Formula	Symmetry	Functional	Result
monoclinic Zn<sub>3</sub>Al<sub>2</sub>N<sub>4</sub>	C2/c, no. 15	DFT (r2SCAN)	unit cell volume (Z = 4) 497.4 Å³; volume per atom 13.82 Å³
monoclinic Li<sub>6</sub>FeV(CO<sub>3</sub>)<sub>2</sub>(PO<sub>4</sub>)<sub>2</sub>	Pm, no. 6	r2SCAN+U	cell volume 266.2 Å³; number of atoms in the cell 26
tetragonal Ti<sub>2</sub>MoB<sub>2</sub>	P4/mbm, no. 127	DFT-PBEsol	cell volume V 112.2 Å³; number of atoms in the cell 10
monoclinic Ag<sub>2</sub>Sb<sub>3</sub>S<sub>6</sub>	C2/m, no. 12	DFT (r2SCAN)	cell volume 495.9 Å³; number of formula units Z 2
orthorhombic Ga<sub>2</sub>BP<sub>3</sub>	Imm2, no. 44	optB88-vdW	unit cell volume 208.8 Å³; number of atoms in the cell 12
hexagonal Nb<sub>4</sub>Ni<sub>3</sub>	P6/mmm, no. 191	DFT (r2SCAN)	unit cell volume (Z = 1) 102.2 Å³
In5GaP4Sb2	Pmm2	DFT (r2SCAN)	volume of the unit cell 331.3 Å³; number of formula units Z 1; volume per atom 27.61 Å³
monoclinic Mo<sub>2</sub>VSe<sub>6</sub>	C2/m, no. 12	r2SCAN+rVV10	unit-cell volume 382.2 Å³; number of atoms in the cell 18; volume per atom 21.23 Å³
La2CoAlO6	R-3	DFT (r2SCAN)	cell volume (hexagonal axes, 30 atoms) 327.3 Å³
Hf7Co6	R-3m	DFT (r2SCAN)	unit cell volume (hexagonal axes) 610.9 Å³; number of formula units Z 3
1T-HfTe2	P-3m1	rev-vdW-DF2	conventional cell volume (3 atoms) 89.31 Å³; volume per atom 29.77 Å³
monoclinic Al<sub>4</sub>P<sub>3</sub>As	Pm, no. 6	DFT-PBEsol	volume of the conventional unit cell 168.4 Å³; number of formula units Z 1
fluorite-type PtSn<sub>2</sub>	Fm-3m, no. 225	PET-OMat-S (machine-learned potential)	cell volume (12 atoms) 280.6 Å³; volume per atom 23.39 Å³
monoclinic ordered Sn<sub>0.5</sub>Ge<sub>0.5</sub>O<sub>2</sub>	C2/m, no. 12	DFT-PBEsol	unit-cell volume (24 atoms) 318.9 Å³; volume per atom 13.29 Å³
monoclinic Ac<sub>6</sub>N<sub>5</sub>F	C2/m, no. 12	DFT-PBEsol	unit cell volume 487.0 Å³; number of formula units Z 2; volume per atom 20.29 Å³
Ca3Pt4Si2	C2/m	r2SCAN+SOC	unit cell volume (18 atoms) 356.4 Å³
orthorhombic Cd<sub>3</sub>HgS<sub>4</sub>	Amm2, no. 38	WC	unit cell volume 394.1 Å³; number of formula units Z 2
delta-Y2S3	P21/m	r2SCAN+rVV10	cell volume 709.2 Å³; number of formula units Z 6; volume per atom 23.64 Å³
triclinic MgS<sub>2</sub>O<sub>7</sub>	P-1, no. 2	DFT-PBE	cell volume V (20 atoms) 284.8 Å³
MnRhIr2	P4/mmm	DFT-PBE	volume of the conventional unit cell (4 atoms) 55.04 Å³
TiAl3-type Pd<sub>3</sub>In	I4/mmm, no. 139	PET-OMat-S (machine-learned potential)	conventional cell volume 131.6 Å³; number of formula units Z 2; volume per atom 16.45 Å³
orthorhombic TaNI	Pmmn, no. 59	r2SCAN+rVV10	volume of the conventional unit cell 130.7 Å³; number of atoms in the cell 6
monoclinic TaNb<sub>2</sub>Se<sub>5</sub>	P2<sub>1</sub>/m, no. 11	r2SCAN+rVV10	cell volume V (Z = 8) 1363 Å³
gahnite (ZnAl<sub>2</sub>O<sub>4</sub>)	-	DFT-PBEsol	unit cell volume 531.0 Å³; number of atoms in the cell 56
tetragonal Cs<sub>2</sub>AuICl<sub>6</sub>	I4/mmm, no. 139	r2SCAN+rVV10	cell volume V (20 atoms) 675.4 Å³
ErCo2B2	P-1	DFT-PBE	volume of the unit cell 115.9 Å³; number of formula units Z 2
cubic Cu<sub>2</sub>AuAl	F-43m, no. 216	PET-MAD-S 1.6 (machine-learned potential)	cell volume V 219.0 Å³; number of formula units Z 4
hexagonal Zr<sub>6</sub>BSnSi	P-62c, no. 190	DFT-PBEsol	unit cell volume 346.2 Å³; number of formula units Z 2
tetragonal GdInOSe<sub>2</sub>	P4/nmm, no. 129	PBE+U	cell volume V 221.7 Å³; number of atoms in the cell 10; volume per atom 22.17 Å³
B6NP4As	P3m1	GFN1-xTB (tight binding)	unit cell volume (12 atoms) 134.2 Å³
monoclinic Pt<sub>4</sub>Ag	C2/m, no. 12	r2SCAN+SOC	cell volume V 155.8 Å³; number of atoms in the cell 10
rhombohedral Ca2AgN	R3m	DFT (r2SCAN)	unit cell volume (hexagonal axes, Z = 3) 246.4 Å³